Computed values

formula  symmetry  method  result
Hg2In2PaI6  C2/m  r2SCAN+rVV10  main component Vzz of the EFG tensor at In 4.14 ×10²¹ V/m²; electric field gradient asymmetry η at the indium nucleus 0.81; magnitude of e²qQ/h at the In site 77.3 MHz; max. NQR freq. (In) 12.2 MHz
triclinic Pb₇S₂Se₃Te₂  P-1, No. 2  B3LYP  calculated largest energy gap near the Fermi level 1.398 eV; calculated HOMO-LUMO gap 1.398 eV